DFT results

1. La2RhIrGa (#129): r²SCAN elastic constant (C11) 121 GPa, elastic constant (C12) 69.6 GPa, elastic constant (C13) 53.7 GPa, elastic constant (C33) 121 GPa, elastic constant (C44) 27.0 GPa, elastic constant (C66) 51.4 GPa
2. Cu2SiTe3 (Cc): r2SCAN+rVV10 and r2SCAN elastic constant (C46) -8.9 GPa
3. TbNi4Si (#65): r²SCAN elastic constant (C44) 62.6 GPa, elastic constant (C55) 92.6 GPa, elastic constant (C66) 64.7 GPa
4. MgSO3·6H2O (R3): r2SCAN+rVV10 elastic constant (C15) 3.6 GPa
5. Ti10Si7 (P-31m): r²SCAN elastic constant (C11) 300 GPa, elastic constant (C12) 96.4 GPa, elastic constant (C13) 62.6 GPa, elastic constant (C33) 285 GPa, elastic constant (C44) 88.7 GPa, elastic constant (C15) 18.8 GPa
6. manganese(II) chromate (#63): r2SCAN+U elastic constant (C44) 41.3 GPa, elastic constant (C55) 44.5 GPa, elastic constant (C66) 34.8 GPa
7. Zr5Pd9P7 (#38): r²SCAN elastic constant (C11) 217 GPa, elastic constant (C12) 133 GPa, elastic constant (C13) 133 GPa, elastic constant (C22) 218 GPa, elastic constant (C23) 116 GPa, elastic constant (C33) 216 GPa
8. orthorhombic strontium metaplumbate (#62): r²SCAN elastic constant (C11) 201 GPa, elastic constant (C12) 79.9 GPa, elastic constant (C13) 97.3 GPa, elastic constant (C22) 203 GPa, elastic constant (C23) 85.1 GPa, elastic constant (C33) 188 GPa
9. Na4MoO5 (#2): r²SCAN elastic constant (C45) -4.6 GPa, elastic constant (C46) 2.3 GPa, elastic constant (C56) -1.9 GPa
10. Ti3O3N2 (#63): r²SCAN elastic constant (C44) 79.2 GPa, elastic constant (C55) 131 GPa, elastic constant (C66) 54.0 GPa
11. Sc6As2P3Te (#12): r²SCAN elastic constant (C44) 84.7 GPa, elastic constant (C55) 57.4 GPa, elastic constant (C66) 53.9 GPa, elastic constant (C15) 14.7 GPa, elastic constant (C25) -8.0 GPa, elastic constant (C35) -6.8 GPa
12. CuC3H6S3I (#2): r2SCAN+rVV10 elastic constant (C44) 7.2 GPa, elastic constant (C55) 4.8 GPa, elastic constant (C66) 7.9 GPa, elastic constant (C14) -2.1 GPa, elastic constant (C15) -0.8 GPa, elastic constant (C16) 0.4 GPa
13. Sr2RhPt3Zn4 (#115): r²SCAN elastic constant (C11) 137 GPa, elastic constant (C12) 59.0 GPa, elastic constant (C13) 93.8 GPa, elastic constant (C33) 137 GPa, elastic constant (C44) 34.9 GPa, elastic constant (C66) 31.6 GPa
14. Ba2BiAlS5 (#36): r2SCAN+rVV10 and r2SCAN elastic constant (C11) 96.6 GPa, elastic constant (C12) 30.3 GPa, elastic constant (C13) 37.0 GPa, elastic constant (C22) 66.6 GPa, elastic constant (C23) 36.1 GPa, elastic constant (C33) 62.3 GPa
15. Ba2CuAu3 (Fmmm): r²SCAN elastic constant (C11) 56.4 GPa, elastic constant (C12) 33.3 GPa, elastic constant (C13) 33.2 GPa, elastic constant (C22) 88.9 GPa, elastic constant (C23) 53.7 GPa, elastic constant (C33) 90.2 GPa
16. HfTi2Te4 (#12): r2SCAN+rVV10 elastic constant (C44) 38.4 GPa, elastic constant (C55) 35.4 GPa, elastic constant (C66) 53.7 GPa, elastic constant (C15) -11.5 GPa, elastic constant (C25) 4.6 GPa, elastic constant (C35) 7.1 GPa